First-principles data

r²SCAN+rVV10 shifted to the HSE06 gap gives MoO8P2 (space group P2_12_12) a refractive index along the a axis at 589 nm of 1.85, a nb(589 nm) of 1.83 and a refractive index nc at 589 nm of 1.83.
r²SCAN+rVV10 shifted to the HSE06 gap gives Rb3Sm2ErS6 (space group C2/m) a n(589 nm, E ⊥ ab) of 2.18, a nb(589 nm) of 2.30 and a refractive index along the a axis at 589 nm of 2.30.
r²SCAN+U shifted to the HSE06 gap gives Sr3Mn2VO9 (space group P2/c) a refractive index at 589 nm at 24° to the c axis of 2.98, a nb(589 nm) of 3.21 and a refractive index n at 24° from [100] (λ = 589 nm) of 3.49.
r²SCAN+rVV10 shifted to the HSE06 gap gives CsRbHfSe3 (space group C2/c) a n(589 nm) nearly ⊥ bc of 2.16, a nb(589 nm) of 2.37 and a refractive index at 589 nm at 9° to the c axis of 2.47.
r²SCAN+rVV10 shifted to the HSE06 gap gives F3H4NOTi (space group Pma2) a refractive index along the a axis at 589 nm of 2.03, a nb(589 nm) of 1.69 and a refractive index nc at 589 nm of 1.60.
r²SCAN+U shifted to the HSE06 gap predicts that CsMn4O8 (space group C2/m) has a RI at 589 nm (close to the ab-plane normal) of 1.84, a refractive index n at 5° from [100] (λ = 589 nm) of 2.32 and a nb(589 nm) of 2.38.
r²SCAN+U shifted to the HSE06 gap gives Cl2CoF2Na2 (space group C2/m) a refractive index n at 59° from [100] (λ = 589 nm) of 1.57, a refractive index at 589 nm at 29° to the c axis of 1.63 and a nb(589 nm) of 1.64.
r²SCAN+rVV10 shifted to the HSE06 gap predicts that Cs2LiAlSb2 (space group Ibam) has a refractive index along the a axis at 589 nm of 3.43, a nb(589 nm) of 3.06 and a refractive index nc at 589 nm of 3.58.
r²SCAN shifted to the HSE06 gap predicts that Ba2SrReO6 (barium strontium rhenium oxide) (space group R-3) has a RI at 589 nm (polarization ⊥ c) of 0.35 and a refractive index nc at 589 nm of 0.02.
r²SCAN shifted to the HSE06 gap predicts that As5Cs3O9 (space group P31m) has a RI at 589 nm (polarization ⊥ c) of 1.79 and a refractive index nc at 589 nm of 1.76.
r²SCAN+rVV10 shifted to the HSE06 gap predicts that K2P3 (potassium phosphide) (space group Fmmm) has a refractive index along the a axis at 589 nm of 3.20, a nb(589 nm) of 2.30 and a refractive index nc at 589 nm of 4.18.
r²SCAN shifted to the HSE06 gap predicts that batisite (BaNa2O14Si4Ti2) (space group Ima2) has a refractive index along the a axis at 589 nm of 1.72, a nb(589 nm) of 1.72 and a refractive index nc at 589 nm of 1.82. As measured, it has a refractive index of 1.732 (batisite, at 589 nm, middle principal value) and a refractive index of 1.789 (batisite, at 589 nm, greatest principal value).
r²SCAN shifted to the HSE06 gap gives Sr4V2O9 (strontium vanadium oxide) (space group P-3c1) a RI at 589 nm (polarization ⊥ c) of 2.20 and a refractive index nc at 589 nm of 2.12.
r²SCAN shifted to the HSE06 gap predicts that Li2MgSnCl6 (lithium magnesium tin chloride) (space group R3) has a RI at 589 nm (polarization ⊥ c) of 1.94 and a refractive index nc at 589 nm of 1.93.
r²SCAN shifted to the HSE06 gap predicts that Na3CuF7 (space group Cm) has a refractive index at 589 nm at 13° to the c axis of 1.50, a nb(589 nm) of 2.32 and a refractive index n at 40° from [100] (λ = 589 nm) of 3.05.
r²SCAN shifted to the HSE06 gap predicts that orthorhombic Nd2O5Ti has a refractive index along the a axis at 589 nm of 2.03, a nb(589 nm) of 2.02 and a refractive index nc at 589 nm of 2.03.
r²SCAN+rVV10 shifted to the HSE06 gap predicts that C28H18Br4CuF2N2O2 (space group C2) has a nb(589 nm) of 1.74, a refractive index nc at 589 nm of 1.82 and a refractive index n at 589 nm for polarisation normal to (100) of 2.09.
r²SCAN shifted to the HSE06 gap predicts that Gd3GaS6 (gadolinium gallium sulfide) (space group Cmc2_1) has a refractive index along the a axis at 589 nm of 2.59, a nb(589 nm) of 2.54 and a refractive index nc at 589 nm of 2.60.
r²SCAN shifted to the HSE06 gap + spin-orbit coupling gives LaTeF (space group P4/nmm) a RI at 589 nm (polarization ⊥ c) of 3.18 and a refractive index nc at 589 nm of 2.91.
r²SCAN+rVV10 shifted to the HSE06 gap predicts that C12H18O7 (space group P-1) has a RI at 589 nm (close to the ab-plane normal) of 1.52, a refractive index n at 7° from [100] (λ = 589 nm) of 1.55 and a real part of the refractive index at 589 nm with the electric field 4° off the b axis of 1.64.
r²SCAN shifted to the HSE06 gap predicts that Ba8Ti3Nb4O24 (barium titanium niobium oxide) (space group P3m1) has a RI at 589 nm (polarization ⊥ c) of 2.23 and a refractive index nc at 589 nm of 2.19.
r²SCAN+rVV10 shifted to the HSE06 gap predicts that Rb3AgNp2S6 (rubidium silver neptunium sulfide) (space group C2/m) has a n(589 nm, E ⊥ ab) of 2.25, a refractive index n at 26° from [100] (λ = 589 nm) of 2.68 and a real part of the refractive index at 589 nm with the electric field 26° off the b axis of 3.25.
r²SCAN+rVV10 shifted to the HSE06 gap predicts that C6H7O3F (space group P1) has a refractive index at 589 nm at 9° to the c axis of 1.58, a refractive index n at 23° from [100] (λ = 589 nm) of 1.62 and a real part of the refractive index at 589 nm with the electric field 34° off the b axis of 1.64.
r²SCAN shifted to the HSE06 gap gives Ca3Ce2PuN6 (space group C2/m) a RI at 589 nm (close to the ab-plane normal) of 2.98, a nb(589 nm) of 3.40 and a refractive index n at 4° from [100] (λ = 589 nm) of 3.60.
r²SCAN shifted to the HSE06 gap gives Li3Nd2HoS6 (space group C2/m) a n(589 nm, E ⊥ ab) of 2.39, a refractive index along the a axis at 589 nm of 2.51 and a nb(589 nm) of 2.51.
r²SCAN shifted to the HSE06 gap predicts that RbNa2NpO5 (rubidium sodium neptunium oxide) (space group Immm) has a refractive index along the a axis at 589 nm of 1.91, a nb(589 nm) of 1.94 and a refractive index nc at 589 nm of 1.95.
r²SCAN shifted to the HSE06 gap predicts that Ce2O9P2 (space group Cmce) has a refractive index along the a axis at 589 nm of 1.82, a nb(589 nm) of 2.03 and a refractive index nc at 589 nm of 1.93.
r²SCAN shifted to the HSE06 gap gives KHg3F7 (space group C2/m) a refractive index at 589 nm at 57° to the c axis of 1.69, a refractive index n at 30° from [100] (λ = 589 nm) of 1.69 and a nb(589 nm) of 1.75.
r²SCAN shifted to the HSE06 gap predicts that Na3La2TiS6 (sodium lanthanum titanium sulfide) (space group C2/m) has a RI at 589 nm (close to the ab-plane normal) of 2.18, a nb(589 nm) of 2.32 and a refractive index n at 7° from [100] (λ = 589 nm) of 2.37.
r²SCAN+rVV10 shifted to the HSE06 gap gives Rb2PuS3 (rubidium plutonium sulfide) (space group C2/m) a nb(589 nm) of 2.22, a RI at 589 nm (close to the ab-plane normal) of 2.22 and a refractive index n at 6° from [100] (λ = 589 nm) of 2.67.
r²SCAN+rVV10 shifted to the HSE06 gap predicts that B2Br4Cl6N2P2 (space group Cmce) has a refractive index along the a axis at 589 nm of 1.84, a nb(589 nm) of 1.84 and a refractive index nc at 589 nm of 1.76.
r²SCAN shifted to the HSE06 gap gives Ca5Ge3O11 (space group P-1) a refractive index n at 41° from [100] (λ = 589 nm) of 1.75, a real part of the refractive index at 589 nm with the electric field 46° off the b axis of 1.77 and a refractive index n at 49° from [100] (λ = 589 nm) of 1.78.